- Sn2PF (Pmn21, No. 31): rev-vdW-DF2 cell volume V (8 atoms) 192.3 Å³
- Au2Cu2O3 (I41/amd, No. 141): r2SCAN+rVV10 unit cell volume 367.1 Å³, number of formula units Z 4
- Hf4AgIn3 (I4/mmm): BEEF-vdW unit-cell volume (16 atoms) 341.7 Å³
- In5PSb4 (R3m, No. 160): PET-OMat-S (machine-learned potential) volume of the unit cell (hexagonal axes) 1034 Å³, number of formula units Z 3
- CsCeCdSe3 (Cmcm): revPBE+D3 volume of the unit cell 779.5 Å³, number of atoms in the cell 24, volume per atom 32.48 Å³
- cubic perovskite rubidium cadmium trichloride: r2SCAN+rVV10 conventional cell volume 139.2 Å³, number of formula units Z 1, volume per atom 27.84 Å³
- Au4CuMg2 (I4/mmm, No. 139): HSEsol cell volume (Z = 2) 242.9 Å³
- TaNbW2 (P4/mmm): r²SCAN volume of the conventional unit cell 67.16 Å³, number of formula units Z 1, volume per atom 16.79 Å³